DFT results

1. LaMn2Si2 [I4/mmm]: r²SCAN bulk modulus B_0 87 GPa
2. YScNiRu [F-43m]: r²SCAN ε_2 at 3 eV excluding the intraband (Drude) term 13, ε_2 at 5 eV excluding the intraband (Drude) term 9.3
3. Li4Y3BiSe8 [R-3m]: r²SCAN shifted to the HSE06 gap + spin-orbit coupling RI (long-wavelength limit) 2.68, clamped-ion dielectric permittivity ε(∞) 7.17, optical constant n at 589 nm 2.99, Δn (long-wavelength limit) 0.121, birefringence at 589 nm 0.181, direct absorption edge (α = 1 μm⁻¹) 2.63 eV
4. V5Sb4 [I4/m]: r²SCAN relative change in magnetic moment per unit volumetric strain, (dM/M)/(dV/V) 1.08, bulk modulus 65.2 GPa
5. Mg3Hg2Se5 [I-4m2], holes: r²SCAN + spin-orbit coupling (remark: The undoped crystal's own electrons and holes change the coefficient by 10 μV/K or more up to 10¹⁸ per cm³ at 900 K, and the second set's often at heavier doping and lower temperature too. Those values hang on the gap, and on giving electrons and holes the same relaxation time. r2SCAN usually makes a gap too narrow. HSE06 gives these bands a gap of 1.35 eV) thermoelectric power (TEP) at 600 K with doping of 1e+18 per cubic centimetre 648 uV/K, thermoelectric power (TEP) at 600 K with doping of 1e+19 per cubic centimetre 450 uV/K, thermoelectric power (TEP) at 600 K with doping of 1e+20 per cubic centimetre 257 uV/K, thermoelectric power (TEP) at 600 K with doping of 1e+21 per cubic centimetre 79 uV/K
6. In11Sb57Se14Te18 glass: r²SCAN+rVV10 (remark: a learned potential made the glass) harmonic heat capacity at 100 K 0.178 J/g·K, harmonic heat capacity at 150 K 0.196 J/g·K, harmonic heat capacity at 200 K 0.204 J/g·K, harmonic heat capacity at 250 K 0.208 J/g·K, harmonic heat capacity at 300 K 0.210 J/g·K, harmonic heat capacity at 400 K 0.212 J/g·K
7. CaYCuSTe2 [Cmcm], strontium atom occupying a calcium lattice site (Sr_Ca), 1 in 6: HSE theoretical max. energy gap near E_F 1.203 eV, theoretical occupied-unoccupied gap 1.203 eV
8. Nb6AuAl [Pm-3]: r²SCAN magnetisation μ_0M 0.16 T, degree of spin polarisation at the Fermi energy -4 %
9. BaCo(SeO3)2 [C2/c]: r²SCAN+U shifted to the HSE06 gap RI (long-wavelength limit) 1.83, clamped-ion dielectric permittivity ε(∞) 3.37, optical constant n at 589 nm 1.87, Δn (long-wavelength limit) 0.128, birefringence at 589 nm 0.138, Abbe number V_d 32
10. glassy Ni0.7Pd0.3: r²SCAN (remark: a learned potential made the glass; some cells are partly ordered) specific mass 10.1 g/cm³
11. alpha-K2AgF4: PBEsol+U frequency of the highest polar LO mode 448 cm^-1
12. BaPd12Ge6 [R-3m]: r²SCAN dip position in the reflection spectrum 700 nm, reflectance R(λ_dip) 49 %
13. Y3Au2Al3 [P-62m]: r²SCAN ε_2 at 3 eV excluding the intraband (Drude) term 9.8, ε_2 at 5 eV excluding the intraband (Drude) term 5.8
14. KMnCl3 [P4/mbm]: r²SCAN + spin-orbit coupling MAE density 0.0077 MJ/m³, magnetic anisotropy ΔE 0.0060 meV per magnetic atom
15. Mg4Zn5 [I4/mmm]: r²SCAN bare intraband plasma frequency ħω_p 7.80 eV, lowest principal unscreened plasma frequency 7.54 eV, lowest plasmon energy ħω_pl 11.76 eV, LSPR quality factor −ε′/ε″ (λ = 633 nm) 1.6, solar absorptance α_s (opaque) 13 %, daylight transmission at 10 nm thickness 16 %
16. film of P6_3/mmc chromium antimonide (10-10) on Cmm2 V2MoO8 (010): r²SCAN+rVV10 minimum distance across the interface d_min 2.00 Å, interface dipole -0.957 eV